Simulation summary

HSE06 with spin–orbit coupling gives rhombohedral SbSiTe3 (R-3) a undoped Seebeck coefficient (600 K) of -279 μV/K and a undoped Seebeck coefficient (900 K) of -135 μV/K.

r²SCAN with spin–orbit coupling gives hexagonal Ba3AsN (P6_3/mmc) (remark: The undoped crystal's own electrons and holes change the coefficient by 10 μV/K or more up to 10¹⁸ per cm³ at 900 K, and the second set's often at heavier doping and lower temperature too. Those values hang on the gap, and on giving electrons and holes the same relaxation time. r2SCAN usually makes a gap too narrow. HSE06 gives these bands a gap of 1.40 eV) a undoped Seebeck coefficient (a, 600 K) of -290 μV/K, a undoped Seebeck coefficient (a, 900 K) of -239 μV/K, a undoped Seebeck coefficient (c, 600 K) of 602 μV/K and a undoped Seebeck coefficient (c, 900 K) of 280 μV/K.

r²SCAN with spin–orbit coupling gives tetragonal In2MoO6 (indium molybdenum oxide) (P4_2/mnm) (remark: The undoped crystal's own electrons and holes change the coefficient by 10 μV/K or more up to 10¹⁸ per cm³ at 900 K, and the second set's often at heavier doping and lower temperature too. Those values hang on the gap, and on giving electrons and holes the same relaxation time. r2SCAN usually makes a gap too narrow. HSE06 gives these bands a gap of 2.32 eV) a undoped Seebeck coefficient (a, 900 K) of -239 μV/K and a undoped Seebeck coefficient (c, 900 K) of -698 μV/K.

HSE06 with spin–orbit coupling gives orthorhombic Ba2CdAs2 (barium cadmium arsenide) (Cmc2_1) a undoped Seebeck coefficient (a, 600 K) of -52 μV/K, a undoped Seebeck coefficient (a, 900 K) of -87 μV/K, a undoped Seebeck coefficient (b, 600 K) of -600 μV/K, a undoped Seebeck coefficient (b, 900 K) of -403 μV/K, a undoped Seebeck coefficient (c, 600 K) of -709 μV/K and a undoped Seebeck coefficient (c, 900 K) of -479 μV/K.

r²SCAN with spin–orbit coupling gives rhombohedral Ba2NBr (R-3m) (remark: The undoped crystal's own electrons and holes change the coefficient by 10 μV/K or more up to 10¹⁸ per cm³ at 900 K, and the second set's often at heavier doping and lower temperature too. Those values hang on the gap, and on giving electrons and holes the same relaxation time. r2SCAN usually makes a gap too narrow. HSE06 gives these bands a gap of 1.90 eV) a undoped Seebeck coefficient (900 K) of -559 μV/K.

HSE06 with spin–orbit coupling gives Ba2Mg2P3 (C2/m) a undoped Seebeck coefficient (600 K) of -190 μV/K and a undoped Seebeck coefficient (900 K) of -167 μV/K.

HSE06 with spin–orbit coupling gives tetragonal YAgSe2 (yttrium silver selenide) (P-42_1m) a undoped Seebeck coefficient (c, 900 K) of -294 μV/K.

HSE06 with spin–orbit coupling gives ScAl2CON (R-3m) a undoped Seebeck coefficient (600 K) of -63 μV/K and a undoped Seebeck coefficient (900 K) of -13 μV/K.

r²SCAN with spin–orbit coupling gives rhombohedral K4ZnAs2 (potassium zinc arsenide) (R-3m) (remark: The undoped crystal's own electrons and holes change the coefficient by 10 μV/K or more up to 10¹⁸ per cm³ at 900 K, and the second set's often at heavier doping and lower temperature too. Those values hang on the gap, and on giving electrons and holes the same relaxation time. r2SCAN usually makes a gap too narrow. HSE06 gives these bands a gap of 1.41 eV) a undoped Seebeck coefficient (a, 900 K) of -554 μV/K and a undoped Seebeck coefficient (c, 900 K) of -637 μV/K.

r²SCAN with spin–orbit coupling gives hexagonal YN (yttrium nitride) (P6_3/mmc) a undoped Seebeck coefficient (a, 600 K) of -358 μV/K, a undoped Seebeck coefficient (a, 900 K) of -269 μV/K, a undoped Seebeck coefficient (c, 600 K) of 110 μV/K and a undoped Seebeck coefficient (c, 900 K) of 70 μV/K.

HSE06 with spin–orbit coupling gives cubic Ca2Sn (Fm-3m) a undoped Seebeck coefficient (600 K) of -599 μV/K and a undoped Seebeck coefficient (900 K) of -430 μV/K.

r²SCAN+U with spin–orbit coupling gives monoclinic Zn2Ni3O8 (zinc nickel oxide) (C2/m) (remark: The undoped crystal's own electrons and holes change the coefficient by 10 μV/K or more up to 10¹⁹ per cm³ at 900 K, and the second set's often at heavier doping and lower temperature too. Those values hang on the gap, and on giving electrons and holes the same relaxation time. HSE06 gives these bands a gap of 2.32 eV) a undoped Seebeck coefficient (600 K) of -264 μV/K and a undoped Seebeck coefficient (900 K) of -186 μV/K.

r²SCAN with spin–orbit coupling predicts that monoclinic AgHgSbSe2 (P2_1/m) (remark: The undoped crystal's own electrons and holes change the coefficient by 10 μV/K or more up to 10¹⁸ per cm³ at 300 K, up to 10¹⁹ at 600 K and up to 10²⁰ at 900 K, and the second set's often at heavier doping and lower temperature too. Those values, of which some even have their sign reversed, hang on the gap, and on giving electrons and holes the same relaxation time. r2SCAN usually makes a gap too narrow. HSE06 gives these bands a gap of 0.33 eV) has a undoped Seebeck coefficient (600 K) of -79 μV/K and a undoped Seebeck coefficient (900 K) of -73 μV/K.

r²SCAN with spin–orbit coupling gives orthorhombic Ag2HgGeTe2Se2 (Fmm2) (remark: The undoped crystal's own electrons and holes change the coefficient by 10 μV/K or more up to 10¹⁹ per cm³ at 300 K, up to 10²⁰ at 600 K and up to 10²⁰ at 900 K, and the second set's often at heavier doping and lower temperature too. Those values, of which some even have their sign reversed, hang on the overlap, and on giving electrons and holes the same relaxation time. r2SCAN can close a real gap. HSE06 gives these bands a gap of 0.20 eV) a undoped Seebeck coefficient (a, 300 K) of 20 μV/K, a undoped Seebeck coefficient (a, 600 K) of 29 μV/K, a undoped Seebeck coefficient (a, 900 K) of 26 μV/K, a undoped Seebeck coefficient (b, 300 K) of -110 μV/K, a undoped Seebeck coefficient (b, 600 K) of -138 μV/K and a undoped Seebeck coefficient (b, 900 K) of -148 μV/K.

r²SCAN with spin–orbit coupling predicts that monoclinic ThSe3 (thorium selenide) (P2_1/m) (remark: The undoped crystal's own electrons and holes change the coefficient by 10 μV/K or more up to 10¹⁸ per cm³ at 900 K, and the second set's often at heavier doping and lower temperature too. Those values hang on the gap, and on giving electrons and holes the same relaxation time. r2SCAN usually makes a gap too narrow. HSE06 gives these bands a gap of 2.04 eV) has a undoped Seebeck coefficient (best conducting, 900 K) of -826 μV/K, a undoped Seebeck coefficient (second, 900 K) of 635 μV/K and a undoped Seebeck coefficient (third, 900 K) of 71 μV/K.

r²SCAN with spin–orbit coupling predicts that orthorhombic LuAsSe (Pnma) (remark: The undoped crystal's own electrons and holes change the coefficient by 10 μV/K or more up to 10¹⁹ per cm³ at 300 K, up to 10²⁰ at 600 K and up to 10²⁰ at 900 K, and the second set's often at heavier doping and lower temperature too. Those values, of which some even have their sign reversed, hang on the gap, and on giving electrons and holes the same relaxation time. r2SCAN usually makes a gap too narrow) has a undoped Seebeck coefficient (c, 300 K) of -19 μV/K, a undoped Seebeck coefficient (c, 600 K) of -72 μV/K and a undoped Seebeck coefficient (c, 900 K) of -109 μV/K.

r²SCAN with spin–orbit coupling predicts that tetragonal YNiBC (P4/nmm) (remark: The undoped crystal's own electrons and holes change the coefficient by 10 μV/K or more up to 10²¹ per cm³ at 300 K, up to 10²¹ at 600 K and up to 10²¹ at 900 K, and the second set's often at heavier doping and lower temperature too. Those values, of which some even have their sign reversed, hang on the overlap, and on giving electrons and holes the same relaxation time. r2SCAN can close a real gap. HSE06 gives these bands no gap) has a undoped Seebeck coefficient (a, 300 K) of -4 μV/K, a undoped Seebeck coefficient (a, 600 K) of -7 μV/K, a undoped Seebeck coefficient (a, 900 K) of -11 μV/K, a undoped Seebeck coefficient (c, 300 K) of -7 μV/K, a undoped Seebeck coefficient (c, 600 K) of -12 μV/K and a undoped Seebeck coefficient (c, 900 K) of -18 μV/K.

HSE06 with spin–orbit coupling gives tetragonal Cu2HgSiS4 (I-42m) a undoped Seebeck coefficient (900 K) of -532 μV/K.

r²SCAN with spin–orbit coupling predicts that InGa3As4 (P-43m) (remark: The undoped crystal's own electrons and holes change the coefficient by 10 μV/K or more up to 10¹⁸ per cm³ at 600 K and up to 10¹⁹ at 900 K, and the second set's often at heavier doping and lower temperature too. Those values hang on the gap, and on giving electrons and holes the same relaxation time. r2SCAN usually makes a gap too narrow. HSE06 gives these bands a gap of 0.89 eV) has a undoped Seebeck coefficient (300 K) of -702 μV/K, a undoped Seebeck coefficient (600 K) of -336 μV/K and a undoped Seebeck coefficient (900 K) of -212 μV/K.

r²SCAN with spin–orbit coupling predicts that orthorhombic K2Ni3S4 (potassium nickel sulfide) (Fddd) (remark: The undoped crystal's own electrons and holes change the coefficient by 10 μV/K or more up to 10¹⁸ per cm³ at 600 K and up to 10¹⁹ at 900 K, and the second set's often at heavier doping and lower temperature too. Those values, of which some even have their sign reversed, hang on the gap, and on giving electrons and holes the same relaxation time. r2SCAN usually makes a gap too narrow. HSE06 gives these bands a gap of 2.20 eV) has a undoped Seebeck coefficient (600 K) of -405 μV/K and a undoped Seebeck coefficient (900 K) of -345 μV/K.

r²SCAN with spin–orbit coupling predicts that wurtzite BAs (P6_3mc) has a undoped Seebeck coefficient (900 K) of -181 μV/K.

r²SCAN with spin–orbit coupling predicts that monoclinic PdSnSe4 (palladium tin selenide) (C2/m) (remark: The undoped crystal's own electrons and holes change the coefficient by 10 μV/K or more up to 10¹⁹ per cm³ at 300 K, up to 10¹⁹ at 600 K and up to 10²⁰ at 900 K, and the second set's often at heavier doping and lower temperature too. Those values, of which some even have their sign reversed, hang on the gap, and on giving electrons and holes the same relaxation time. r2SCAN usually makes a gap too narrow. HSE06 gives these bands a gap of 0.32 eV) has a undoped Seebeck coefficient (300 K) of -8 μV/K, a undoped Seebeck coefficient (600 K) of -18 μV/K and a undoped Seebeck coefficient (900 K) of -14 μV/K.

HSE06 with spin–orbit coupling gives L12 ScAl3 (Pm-3m) a undoped Seebeck coefficient (300 K) of 1 μV/K, a undoped Seebeck coefficient (600 K) of 2 μV/K and a undoped Seebeck coefficient (900 K) of 2 μV/K.

r²SCAN with spin–orbit coupling gives monoclinic Ag2Al2TeSe3 (C2) a undoped Seebeck coefficient (900 K) of -775 μV/K.